First-principles data

Crystal, Symmetry, Functional, Result
Rh₃Pt₃Au₂Zn₄, I4/mmm, SOGGA, conventional cell volume (24 atoms) 338.0 Å³; volume per atom 14.08 Å³
Y₆CoCu₅, Immm, GGA-PBEsol, volume of the unit cell (Z = 2) 471.9 Å³
Ca₃Mg₃Ga₂, P6̄2m, GGA-PBEsol, volume of the conventional unit cell (8 atoms) 208.3 Å³; volume per atom 26.04 Å³
wurtzite CdS, P6₃mc, Stillinger-Weber (force field), unit cell volume (4 atoms) 99.33 Å³
YZnAl₄, F4̄3m, AM05, volume of the conventional unit cell (Z = 4) 447.2 Å³
YZrNi₂, Amm2, GGA-PBEsol, unit cell volume (Z = 2) 140.6 Å³; volume per atom 17.57 Å³
CsRh2P2, I4/mmm, GGA-PBE, unit-cell volume 227.2 Å³; number of formula units Z 2
Sr2CaRu3O9, P4/mmm, r²SCAN+D3(BJ)-ATM, conventional cell volume (Z = 1) 180.0 Å³
UNiOs₂, P4/mmm, r²SCAN, volume of the unit cell (Z = 1) 61.08 Å³; volume per atom 15.27 Å³
NaIBr, Cm, GGA-PBEsol, volume of the conventional unit cell 806.9 Å³; number of atoms in the cell 24; volume per atom 33.62 Å³
KLiMoO₄, P6₃, r²SCAN, unit cell volume (Z = 8) 907.2 Å³; volume per atom 16.20 Å³
MgP₂O₆, C2/c, r²SCAN, unit-cell volume 405.7 Å³; number of formula units Z 4